Computed values

At the DFT-PBE level, TaPt [P4/mmm, No. 123] shows a total spin moment of 0.00 μB per formula unit.

According to DFT-r2SCAN, V5Ge3C [P6_3/mcm, No. 193] has a total spin moment of 0.00 μB per formula unit.

According to r²SCAN+D4, Bi2SeS2 [Pnma, No. 62] has a total spin moment of 0.00 μB per formula unit.

At the r²SCAN+U level, lead cobalt tungstate [C2/m, No. 12] shows a total spin moment of 0.00 μB per formula unit.

According to DFT-PBEsol, RuCoRh [P3m1, No. 156] (remark: another spin order may be lower) has a total spin moment of 1.37 μB per formula unit.

At the r²SCAN+rVV10 level, Cs2PbC14Bi6 [P-3, No. 147] shows a total spin moment of 0.00 μB per formula unit.

According to DFT-PBE, K2NaMnF6 [I4/mmm, No. 139] has a total spin moment of 4.0 μB per formula unit.

At the r²SCAN+rVV10 level, Y5Cu2Te2 [Cmce] shows a total spin moment of 0.76 μB per formula unit.